Calculated properties

ZrCuSiAs [P4/nmm] by r2SCAN meta-GGA → cell volume 129.3 Å³, number of formula units Z 2, volume per atom 16.16 Å³
Mo$_{2}$WS$_{2}$Se$_{4}$ [Cm, #8] by PET-OMat-S+D3(BJ) (machine-learned potential) → unit-cell volume 342.7 Å³, number of formula units Z 2
Cu$_{2}$Au$_{2}$Cs$_{4}$TeSe$_{2}$S [P1, #1] by PET-OMAD-S (machine-learned potential) → conventional cell volume 448.0 Å³, number of atoms in the cell 12
Sc$_{9}$NaN$_{9}$ [P4/mmm, #123] by r2SCAN meta-GGA → volume of the conventional unit cell (19 atoms) 233.1 Å³, volume per atom 12.27 Å³
monoclinic MoO2 [P21/c] by optB86b-vdW → unit cell volume (Z = 4) 132.2 Å³, volume per atom 11.02 Å³
WZn$_{3}$O$_{6}$ [Pna2$_{1}$, #33] by r2SCAN meta-GGA → volume of the conventional unit cell 440.8 Å³, number of atoms in the cell 40
Mg$_{2}$SbAsSe$_{6}$ [R3, #146] by DFT-LDA → conventional cell volume (hexagonal axes, 30 atoms) 727.1 Å³
perovskite InBiO$_{3}$ [Pna2$_{1}$, #33] by MACE-MPA-0 (machine-learned potential) → volume of the conventional unit cell (Z = 4) 291.7 Å³, volume per atom 14.59 Å³
FeMoV$_{2}$ [F$\bar{4}$3m, #216] by DFT (PBEsol) → volume of the conventional unit cell 202.5 Å³, number of formula units Z 4, volume per atom 12.66 Å³
CaCd(AsO4)(OH) [P212121] by r2SCAN meta-GGA → cell volume V (Z = 4) 446.8 Å³, volume per atom 12.41 Å³
VNb$_{2}$TaO$_{10}$ [Pm, #6] by DFT (PBEsol) → unit cell volume (Z = 1) 187.2 Å³, volume per atom 13.38 Å³
Hg2Ga2O5 [R3m] by MACE-MPA-0+D3(BJ) (machine-learned potential) → cell volume V (hexagonal axes, 27 atoms) 357.3 Å³
WMn$_{2}$O$_{5}$ [P$\bar{1}$, #2] by r2SCAN+U → conventional cell volume 208.8 Å³, number of formula units Z 2
ReCl$_{4}$ [P2$_{1}$2$_{1}$2, #18] by r2SCAN+rVV10 → volume of the unit cell 227.4 Å³, number of formula units Z 2, volume per atom 22.74 Å³
Rb2SnCl2I4 [C2/m] by r2SCAN meta-GGA → volume of the conventional unit cell 710.1 Å³, number of atoms in the cell 18
PtTbAs [P4$_{2}$/mmc, #131] by SevenNet-0 (machine-learned potential) → unit cell volume (Z = 2) 134.8 Å³
Re$_{3}$Mo [P$\bar{6}$m2, #187] by DFT (PBE) → unit cell volume 60.91 Å³, number of atoms in the cell 4
B$_{2}$Al$_{2}$N$_{3}$As [Cmm2, #35] by DFT (PBEsol) → cell volume V (16 atoms) 163.7 Å³
MgGeTe2 [R-3m] by r2SCAN meta-GGA → conventional cell volume (hexagonal axes) 321.4 Å³, number of formula units Z 3, volume per atom 26.79 Å³
Ga$_{4}$Te$_{5}$Se [Cm, #8] by r2SCAN+D3(BJ) → unit cell volume 614.7 Å³, number of atoms in the cell 20
P [P4$_{2}$/mnm, #136] by rev-vdW-DF2 → unit cell volume (4 atoms) 72.00 Å³
Pt$_{2}$NaSe$_{3}$ [R$\bar{3}$m, #166] by r2SCAN+SOC → volume of the unit cell (hexagonal axes) 833.5 Å³, number of atoms in the cell 36
AgTaO3 [R3c] by r2SCAN0 → unit-cell volume (hexagonal axes) 359.1 Å³, number of atoms in the cell 30, volume per atom 11.97 Å³
AlPdIrZr [F$\bar{4}$3m, #216] by r2SCAN meta-GGA → unit cell volume 259.1 Å³, number of formula units Z 4
RuMn$_{3}$ [Pm$\bar{3}$m, #221] by DFT (PBEsol) (remark: doubtful) → unit cell volume 44.79 Å³, number of formula units Z 1, volume per atom 11.20 Å³
AlGaAu$_{2}$S$_{4}$ [I$\bar{4}$, #82] by PET-MAD-S 1.6+D3(BJ) (machine-learned potential) → conventional cell volume 330.3 Å³, number of atoms in the cell 16, volume per atom 20.65 Å³
Pb$_{2}$BO$_{3}$Br [P321, #150] by vdW-DF3-opt2 → volume of the unit cell (7 atoms) 144.6 Å³, volume per atom 20.66 Å³
InMn$_{2}$CuS$_{4}$ [I$\bar{4}$2m, #121] by HSE06 hybrid DFT → volume of the unit cell 349.5 Å³, number of formula units Z 2, volume per atom 21.85 Å³
Be5Ga4B6S20 [I-4] by HSEsol → unit cell volume 1113 Å³, number of atoms in the cell 70, volume per atom 15.90 Å³
Cr$_{2}$Ta$_{5}$ [R$\bar{3}$m, #166] by optPBE-vdW → unit cell volume (hexagonal axes, 21 atoms) 345.4 Å³
Rb3SeI [Pnma] by r2SCAN+rVV10 → unit-cell volume 882.0 Å³, number of atoms in the cell 20
LiNaB$_{12}$C$_{2}$ [Pm, #6] by PET-MAD-S 1.6 (machine-learned potential) → cell volume 123.2 Å³, number of formula units Z 1